According to r2SCAN, V3Ga2N (P4132) has a unit-cell volume of 282.0 Å³ and a number of atoms in the cell of 24. According to TM, MgHfF6 (Fm-3m) has a unit cell volume (Z = 4) of 497.4 Å³. According to r2SCAN+rVV10, TiMnS4 (P2/m) has a unit cell volume of 115.3 Å³, a number of atoms in the cell of 6 and a volume per atom of 19.22 Å³. At the r2SCAN+rVV10 level, C15H10AgN5O4 (P21) shows a unit-cell volume (Z = 2) of 726.6 Å³ and a volume per atom of 10.38 Å³. At the r2SCAN level, LiSrPO4 (P61) shows a unit cell volume (42 atoms) of 531.7 Å³. At the PET-MAD-S 1.6+D3(BJ) (machine-learned potential) level, PbHg2ZnS4 (Pmm2) (remark: doubtful: it relaxed to a cell whose proportions differ from the given one's by over 8%) shows a unit cell volume (Z = 1) of 199.5 Å³. At the r2SCAN level, Pb3Ge2S2Se3 (R3m) shows a unit-cell volume (hexagonal axes) of 776.8 Å³ and a number of atoms in the cell of 30. At the r2SCAN level, MgGaAlO4 (P4122) shows a unit cell volume of 276.9 Å³, a number of formula units Z of 4 and a volume per atom of 9.890 Å³. According to HSE06, Al4B2N2As3P (P1) has a volume of the conventional unit cell (Z = 1) of 177.3 Å³. At the PBEsol+U level, erbium disilicide (P6/mmm) (remark: not the ground state; doubtful: the run may have ended in a false, metastable or unconverged electronic or spin state) shows a unit cell volume of 55.85 Å³ and a number of atoms in the cell of 3. According to LDA, NbMo2 (P-3m1) has a volume of the conventional unit cell of 47.06 Å³, a number of atoms in the cell of 3 and a volume per atom of 15.69 Å³. According to PET-OMAD-S (machine-learned potential), BaMoSe4 (I41/a) has a cell volume V of 730.8 Å³ and a number of atoms in the cell of 24.